formula & symmetry & functional & Neel point ignoring 4f magnetism [K] & mean-field transition temperature T_MF without 4f moments [K] & Curie–Weiss temperature excluding 4f moments [K] & energy width of the spin-wave spectrum [meV] & max. magnon speed [km s⁻¹] & minimum spin-wave velocity [km s⁻¹] \\
\hline
perovskite ErCrO3 & - & r2SCAN+U & 61 & 86 & -89 & 16 & 5.4 & 4.3 \\
rhombohedral ErFe3(BO3)4 & R32 & r2SCAN+U & 41 & 80 & -123 & 9.8 & 3.7 & 2.2 \\